DFT results

Mg6Pd16Si7 (magnesium palladium silicide) (space group Fm-3m) / r2SCAN / hull distance 0.0 meV/atom / E_coh 4.45 eV/atom / electronic density of states at the Fermi level N(EF) 0.43 per eV per atom / bare Sommerfeld coefficient 29.6 mJ/(mol K²) / crystallographic density Dx 7.79 g/cm3
YPd6Ge (yttrium palladium germanide) (space group P4/mmm) / r2SCAN / hull distance 60 meV/atom / E_coh 4.68 eV/atom / electronic density of states at the Fermi level N(EF) 0.29 per eV per atom / bare Sommerfeld coefficient 5.52 mJ/(mol K²) / crystallographic density Dx 10.38 g/cm3
intermetallic Zr2Ti (space group Cmcm) / r2SCAN / hull distance 43 meV/atom / E_coh 5.31 eV/atom / electronic density of states at the Fermi level N(EF) 0.67 per eV per atom / bare Sommerfeld coefficient 4.71 mJ/(mol K²) / crystallographic density Dx 5.96 g/cm3
Ce4ThN5 (space group I4/m) / r2SCAN / hull distance 0.0 meV/atom / E_coh 6.30 eV/atom / electronic density of states at the Fermi level N(EF) 0.73 per eV per atom / bare Sommerfeld coefficient 17.3 mJ/(mol K²) / crystallographic density Dx 8.58 g/cm3 / heat of formation with spin-orbit effects included -1.722 eV/atom
Pt2As (platinum arsenide) (space group C2/m) / r2SCAN / hull distance 86 meV/atom / E_coh 4.97 eV/atom / electronic density of states at the Fermi level N(EF) 0.45 per eV per atom / bare Sommerfeld coefficient 3.15 mJ/(mol K²) / crystallographic density Dx 15.58 g/cm3 / heat of formation with spin-orbit effects included -0.188 eV/atom
CaCrMnC2 (space group I-4m2) / r2SCAN / hull distance 106 meV/atom / E_coh 4.86 eV/atom / electronic density of states at the Fermi level N(EF) 0.33 per eV per atom / bare Sommerfeld coefficient 3.90 mJ/(mol K²) / crystallographic density Dx 4.38 g/cm3
intermetallic NbNiRuZn (space group F-43m) / r2SCAN / hull distance 72 meV/atom / E_coh 4.95 eV/atom / electronic density of states at the Fermi level N(EF) 0.63 per eV per atom / bare Sommerfeld coefficient 5.96 mJ/(mol K²) / crystallographic density Dx 9.50 g/cm3
intermetallic LaNiZn (space group Pnma) / r2SCAN / hull distance 5 meV/atom / E_coh 3.71 eV/atom / electronic density of states at the Fermi level N(EF) 0.69 per eV per atom / bare Sommerfeld coefficient 4.86 mJ/(mol K²) / crystallographic density Dx 7.48 g/cm3
intermetallic La2Pd3Zn4In (space group P-4m2) / r2SCAN / hull distance 56 meV/atom / E_coh 3.47 eV/atom / electronic density of states at the Fermi level N(EF) 0.58 per eV per atom / bare Sommerfeld coefficient 13.7 mJ/(mol K²) / crystallographic density Dx 8.05 g/cm3
intermetallic Ag5Al4 (space group C2/m) / r2SCAN / hull distance 31 meV/atom / E_coh 3.21 eV/atom / electronic density of states at the Fermi level N(EF) 0.26 per eV per atom / bare Sommerfeld coefficient 5.49 mJ/(mol K²) / crystallographic density Dx 7.27 g/cm3
BaInGe2 (barium indium germanide) (space group Pnma) / r2SCAN / hull distance 110 meV/atom / E_coh 3.45 eV/atom / electronic density of states at the Fermi level N(EF) 0.42 per eV per atom / bare Sommerfeld coefficient 3.96 mJ/(mol K²) / crystallographic density Dx 5.85 g/cm3
La4BiSb3 (space group I4/mmm) / r2SCAN+rVV10 / hull distance 1 meV/atom / E_coh 4.95 eV/atom / electronic density of states at the Fermi level N(EF) 0.07 per eV per atom / bare Sommerfeld coefficient 1.36 mJ/(mol K²) / crystallographic density Dx 6.66 g/cm3 / heat of formation with spin-orbit effects included -1.468 eV/atom
La2BeSb4 (lanthanum beryllium antimonide) (space group P-4m2) / r2SCAN+rVV10 / hull distance 0.0 meV/atom / E_coh 4.26 eV/atom / electronic density of states at the Fermi level N(EF) 0.33 per eV per atom / bare Sommerfeld coefficient 5.46 mJ/(mol K²) / crystallographic density Dx 6.75 g/cm3 / heat of formation with spin-orbit effects included -0.907 eV/atom
intermetallic FePt5 (space group C2/m) / r2SCAN / hull distance 39 meV/atom / E_coh 5.70 eV/atom / electronic density of states at the Fermi level N(EF) 0.75 per eV per atom / bare Sommerfeld coefficient 10.56 mJ/(mol K²) / crystallographic density Dx 19.13 g/cm3 / heat of formation with spin-orbit effects included -0.172 eV/atom
TiNiRhCu (space group Pmmm) / r2SCAN / hull distance 23 meV/atom / E_coh 5.16 eV/atom / electronic density of states at the Fermi level N(EF) 0.21 per eV per atom / bare Sommerfeld coefficient 1.96 mJ/(mol K²) / crystallographic density Dx 9.00 g/cm3
La2Ni2Al (space group Cmmm) / r2SCAN / hull distance 64 meV/atom / E_coh 4.51 eV/atom / electronic density of states at the Fermi level N(EF) 0.63 per eV per atom / bare Sommerfeld coefficient 7.45 mJ/(mol K²) / crystallographic density Dx 6.44 g/cm3
intermetallic Pd7Cu4Sn (space group P-3m1) / r2SCAN / hull distance 66 meV/atom / E_coh 4.15 eV/atom / electronic density of states at the Fermi level N(EF) 0.37 per eV per atom / bare Sommerfeld coefficient 10.4 mJ/(mol K²) / crystallographic density Dx 10.82 g/cm3 / heat of formation with spin-orbit effects included -0.181 eV/atom
intermetallic AgZn3Al3 (space group P6_3/m) / r2SCAN / hull distance 77 meV/atom / E_coh 2.53 eV/atom / electronic density of states at the Fermi level N(EF) 0.37 per eV per atom / bare Sommerfeld coefficient 6.16 mJ/(mol K²) / crystallographic density Dx 5.86 g/cm3
Pr2ErIn3Te6 (praseodymium erbium indium telluride) (space group C2/m) / r2SCAN+rVV10 (remark: 4f levels left out) / hull distance 45 meV/atom / electronic density of states at the Fermi level N(EF) 0.02 per eV per atom / bare Sommerfeld coefficient 0.6 mJ/(mol K²) / crystallographic density Dx 6.26 g/cm3 / heat of formation with spin-orbit effects included -1.124 eV/atom
C18H12AuS12 (space group P-1) / r2SCAN+rVV10 / hull distance 200 meV/atom / E_coh 4.72 eV/atom / electronic density of states at the Fermi level N(EF) 0.15 per eV per atom / bare Sommerfeld coefficient 14.6 mJ/(mol K²) / crystallographic density Dx 2.48 g/cm3 / heat of formation with spin-orbit effects included 0.105 eV/atom
Ca2Ir3PdGe4 (calcium iridium palladium germanide) (space group P-4m2) / r2SCAN / hull distance 51 meV/atom / E_coh 5.20 eV/atom / electronic density of states at the Fermi level N(EF) 0.57 per eV per atom / bare Sommerfeld coefficient 13.5 mJ/(mol K²) / crystallographic density Dx 9.64 g/cm3 / heat of formation with spin-orbit effects included -0.673 eV/atom
intermetallic YWFe6Co5 (space group Imm2) / r2SCAN / hull distance 195 meV/atom / E_coh 4.88 eV/atom / electronic density of states at the Fermi level N(EF) 0.64 per eV per atom / bare Sommerfeld coefficient 19.6 mJ/(mol K²) / crystallographic density Dx 8.83 g/cm3 / heat of formation with spin-orbit effects included 0.020 eV/atom
La2Pt3SnGe4 (lanthanum platinum tin germanide) (space group P-4m2) / r2SCAN / hull distance 52 meV/atom / E_coh 5.25 eV/atom / electronic density of states at the Fermi level N(EF) 0.29 per eV per atom / bare Sommerfeld coefficient 6.8 mJ/(mol K²) / crystallographic density Dx 10.33 g/cm3 / heat of formation with spin-orbit effects included -0.867 eV/atom
intermetallic Tb2CoGa8 (space group P4/mmm) / r2SCAN / hull distance 18 meV/atom / electronic density of states at the Fermi level N(EF) 0.32 per eV per atom / bare Sommerfeld coefficient 8.4 mJ/(mol K²) / crystallographic density Dx 7.96 g/cm3
La6Sb2As3Se (space group C2/m) / r2SCAN+rVV10 / hull distance 18 meV/atom / E_coh 5.39 eV/atom / electronic density of states at the Fermi level N(EF) 0.22 per eV per atom / bare Sommerfeld coefficient 6.1 mJ/(mol K²) / crystallographic density Dx 6.17 g/cm3 / heat of formation with spin-orbit effects included -1.821 eV/atom
W2CrIr9 (space group P4/mmm) / r2SCAN / hull distance 16 meV/atom / E_coh 7.27 eV/atom / electronic density of states at the Fermi level N(EF) 0.51 per eV per atom / bare Sommerfeld coefficient 14.3 mJ/(mol K²) / crystallographic density Dx 20.75 g/cm3 / heat of formation with spin-orbit effects included -0.307 eV/atom
Sr2CoB10 (strontium cobalt boride) (space group Pbam) / r2SCAN / hull distance 64 meV/atom / E_coh 5.82 eV/atom / electronic density of states at the Fermi level N(EF) 0.02 per eV per atom / bare Sommerfeld coefficient 0.8 mJ/(mol K²) / crystallographic density Dx 4.15 g/cm3
Y8NiAu2 (space group C2/m) / r2SCAN / hull distance 62 meV/atom / E_coh 4.44 eV/atom / electronic density of states at the Fermi level N(EF) 0.76 per eV per atom / bare Sommerfeld coefficient 19.6 mJ/(mol K²) / crystallographic density Dx 6.58 g/cm3 / heat of formation with spin-orbit effects included -0.418 eV/atom
NpFeC2 (neptunium iron carbide) (space group Amm2) / r2SCAN / hull distance 38 meV/atom / E_coh 6.22 eV/atom / electronic density of states at the Fermi level N(EF) 0.61 per eV per atom / bare Sommerfeld coefficient 5.76 mJ/(mol K²) / crystallographic density Dx 10.45 g/cm3 / heat of formation with spin-orbit effects included -0.138 eV/atom
Cu2ZnSi (copper zinc silicide) (space group R3m) / r2SCAN / hull distance 118 meV/atom / E_coh 3.45 eV/atom / electronic density of states at the Fermi level N(EF) 0.23 per eV per atom / bare Sommerfeld coefficient 2.16 mJ/(mol K²) / crystallographic density Dx 7.35 g/cm3
NiV2S6 (nickel vanadium sulfide) (space group C2/m) / r2SCAN+rVV10 / hull distance 97 meV/atom / E_coh 4.46 eV/atom / electronic density of states at the Fermi level N(EF) 0.19 per eV per atom / bare Sommerfeld coefficient 3.96 mJ/(mol K²) / crystallographic density Dx 3.81 g/cm3
Ba4ScRe2O12 (space group R-3m) / r2SCAN / hull distance 0.0 meV/atom / E_coh 6.02 eV/atom / electronic density of states at the Fermi level N(EF) 0.25 per eV per atom / bare Sommerfeld coefficient 11.2 mJ/(mol K²) / crystallographic density Dx 7.24 g/cm3 / heat of formation with spin-orbit effects included -2.790 eV/atom